DFT results

r²SCAN predicts that NbCr₂B₂ (I4/mmm, tetragonal) has a cell volume per atom of 10 A^3/atom.

r²SCAN gives Au₇ZnAl₂ (I4/mmm, tetragonal) a g(E_F) of 0.30 per eV per atom.

r²SCAN gives the (010) surface of Sc2GaAlN4 (C2/m) (6.1 Å film) a surface ionization energy of 4.1 eV.

r²SCAN predicts that TiMoSn₄ (I4/mcm, tetragonal) has a NN Ti–Mo separation of 2.79 Å and a NN Mo–Sn separation of 2.88 Å.

r²SCAN gives perovskite praseodymium gallate a r2SCAN high-frequency relative permittivity of 4.52.

r²SCAN+rVV10 gives Pd₂SnTe₃ (P3̄m1, trigonal) a Sn-site V_zz of -1.43 ×10²¹ V/m², a η of the EFG at Sn of 0.00, a Te-site V_zz of -7.03 ×10²¹ V/m² and a η of the EFG at Te of 0.13.

r²SCAN predicts that SrCu(OH)₄·H₂O (P2/c, monoclinic) has a 1D u_rms(Sr) at 298 K of 0.106 Å, a 1D u_rms(Cu) at 298 K of 0.103 Å, a 1D u_rms(O) at 298 K of 0.127 Å and a 1D u_rms(H) at 298 K of 0.201 Å.

PBEsol predicts that Cr2O3 (R-3c) has a bulk modulus of 221 GPa. When Cr2O3 (R-3c) is measured, the bulk modulus is 238 GPa (eskolaite, isothermal).

r²SCAN gives In₂SnBr₂I₂ (C2/m, monoclinic) an effective mass of electrons of 0.58 m_e.

r²SCAN predicts that Y₃Ir₂Ga₂ (Pbcm, orthorhombic) has a NN Ir–Ga separation of 2.55 Å and a NN Y–Ir separation of 2.89 Å.

r²SCAN predicts that Ca₄Ni₃Cu (Pmm2, orthorhombic) has a bulk modulus of 45 GPa.

r²SCAN + spin-orbit coupling gives electrons in AuGaSe2 (P42/m) a maximum S²σ/τ at room temperature of 4.3 ×10¹⁰ W/(m K² s), a maximum S²σ/τ at 600 K of 15 ×10¹⁰ W/(m K² s) and a maximum S²σ/τ at 900 K of 30 ×10¹⁰ W/(m K² s).